Computed values

Ho2S3 [Pnma], light: sun, lifetime: 1, gap: HSE06, bands: semilocal, shift: 0.33 | a photovoltaic cell's simulation (drift-diffusion from r2SCAN and HSE06, with an input set by hand) (remark: with an input set by hand) | cell efficiency in sunlight 6.84 % | open-circuit voltage in sunlight 0.77 V | short-circuit current per watt in sunlight 118 mA/W | fill factor in sunlight 75 %